Simulation summary

r2SCAN gives hexagonal EuGe$_{3}$ (P6$_{3}$/mmc, No. 194) a bulk modulus B$_{0}$ of 49 GPa.

BLYP gives the (0001) surface of 9R Li (R-3m) (5.0 Å film) a N(E) within ~0.2 eV of E$_{F}$ of 0.553 states/eV per atom.

r2SCAN gives cubic NiTi$_{2}$ (Fd$\bar{3}$m, No. 227) a reflectance at a wavelength of 450 nm of 57 %, a reflectance at a wavelength of 550 nm of 53 %, a reflectance at a wavelength of 633 nm of 52 % and a reflectance at a wavelength of 650 nm of 53 %.

r2SCAN gives the 151Eu Mössbauer parameters of tetragonal BaEuFe$_{2}$O$_{5}$ (P4/mmm, No. 123) a Eu isomer shift δ (vs. EuF$_{3}$) of -5.1 mm/s.

r2SCAN gives monoclinic CN$_{2}$S$_{3}$Sc$_{6}$ (C2/m, No. 12) a CIELAB lightness L* of 56, a CIELAB red-green coordinate a* of -8, a CIELAB yellow-blue coordinate b* of -8 and a chroma (C*$_{ab}$) of 12.

r2SCAN gives Sr2Zn17 (R-3m) a mean Bader basin volume V$_{Bader}$ of Sr of 18.2 Å3 and a mean Bader basin volume V$_{Bader}$ of Zn of 16.3 Å3.

HSE06 predicts that hexagonal Al$_{3}$PtSn$_{2}$Sr$_{3}$ (P$\bar{6}$2m, No. 189) (remark: doubtful: it includes the strain energy of another functional's geometry) has an E$_{form}$ of -0.60 eV/atom.

Experiment gives Ba4Ag3Ge20 (Pm-3n) a Debye temperature of 231 K (type-I clathrate, diffraction, powder XRD ADPs). HSEsol predicts that Ba4Ag3Ge20 (Pm-3n) (remark: perhaps far from converged in the k-mesh) has a T$_{Debye}$ of 246 K.

LDA predicts that cubic Ru$_{3}$Ti (Pm$\bar{3}$m, No. 221) has a computed E$_{g}$ of 0.00 eV.

r2SCAN gives Ni2In-type BaH$_{2}$ a computed E$_{g}$ of 2.29 eV.

r2SCAN gives Sr3Mg4Si4 (Immm) a mean Bader basin volume V$_{Bader}$ of Sr of 19.9 Å3, a mean Bader basin volume V$_{Bader}$ of Mg of 7.8 Å3 and a mean Bader basin volume V$_{Bader}$ of Si of 42.6 Å3.

r2SCAN predicts that tetragonal AgCs$_{2}$F$_{6}$Mg (P4/mmm, No. 123) has a computed E$_{g}$ of 0.28 eV.

HSE06 gives monoclinic I$_{6}$Li$_{3}$Y (C2, No. 5) a computed minimum direct energy gap of 4.11 eV, a computed band gap including spin-orbit coupling of 3.68 eV and a computed lowest direct energy gap with spin–orbit effects of 3.95 eV.

r2SCAN gives orthorhombic B$_{6}$MgSc$_{2}$ (Pmma, No. 51) a net magnetic moment μ of 0.00 Bohr magnetons per atom.

r²SCAN+rVV10 predicts that monoclinic I$_{4}$LiPu (P2/m, No. 10) has an atomisation energy per atom of 3.24 eV/atom, a calculated density of 5.52 g/cm^3 and a ΔE$_{f}$ with SOC of -1.354 eV/atom.

r2SCAN predicts that monoclinic Li$_{2}$ScSe$_{4}$Tm (P2/m, No. 10) has an average Li Bader charge of 0.91 e, an average Tm Bader charge of 1.90 e, an average Sc Bader charge of 1.82 e and an average Se Bader charge of -1.38 e.